## manganese iron germanide (Mn4FeGe3) [P-31m]
DFT (r2SCAN) results
unit cell volume: 221.8 Å³
number of formula units Z: 2

## ZnIn2S4 [P-42m]
DFT-PBEsol results
conventional cell volume: 163.6 Å³
number of atoms in the cell: 7
volume per atom: 23.38 Å³

## lead niobium oxide (PbNbO3) [Pm-3m]
DFT (r2SCAN) results
volume of the unit cell: 66.84 Å³
number of formula units Z: 1
volume per atom: 13.37 Å³

## Pt
SevenNet-l3i5 (machine-learned potential) results
unit cell volume (4 atoms): 62.91 Å³